DFT results

## AgHg<sub>2</sub>AlS<sub>4</sub> (silver mercury aluminum sulfide) (space group I-42m), Hg monovacancy, at the chemical potential limit most favorable to the defect
r2SCAN with HSE06 band edges results
remark: further charges may be stable
formation energy with Fermi level in mid gap: 1.60 eV

## alumotantite (aluminum tantalate), native Al interstitial, at the chemical potential limit most favorable to the defect
r2SCAN with HSE06 band edges results
remark: further charges may be stable
formation energy with Fermi level in mid gap: -2.29 eV

## Cu<sub>3</sub>VTe<sub>3</sub>S (space group R3m), Te-on-S antisite defect, at the chemical potential limit most favorable to the defect
r2SCAN with HSE06 band edges results
formation energy with Fermi level in mid gap: 0.02 eV

## BiSb<sub>3</sub>Se<sub>6</sub> (space group P2<sub>1</sub>/m), native Se interstitial, at the chemical potential limit most favorable to the defect
r2SCAN+rVV10 with HSE06 band edges results
remark: further charges may be stable
formation energy with Fermi level in mid gap: 0.80 eV

## ZrP<sub>2</sub>O<sub>7</sub> (zirconium pyrophosphate) (space group Pnnm), S replacing O, Wyckoff position 8h (0.2, 0.93, 0.27), at the chemical potential limit most favourable to the defect
r2SCAN with HSE06 band edges results
remark: further charges may be stable; The perfect crystal gains by a distortion that a defect or a carrier set off in another calculation, so it is probably unstable at 0 K, and these numbers are for the undistorted form
formation energy with Fermi level in mid gap: 0.23 eV

## BaZn<sub>2</sub>Si<sub>2</sub>O<sub>7</sub> (space group Cmcm), F replacing O, Wyckoff position 16h (0.13, 0.31, 0.54), at the chemical potential limit most favourable to the defect
r2SCAN with HSE06 band edges results
formation energy with Fermi level in mid gap: 0.32 eV

## SrCuSeF (space group P4/nmm), Se on F's site, in the growth that favours it most
r2SCAN with HSE06 band edges results
formation energy with Fermi level in mid gap: 2.61 eV

## orthorhombic ZnGeN2 (space group Pna21), Al on Zn's site, in equilibrium with the phases into which the crystal would decompose
r2SCAN with HSE06 band edges results
remark: further charges may be stable
formation energy with Fermi level in mid gap: -0.10 eV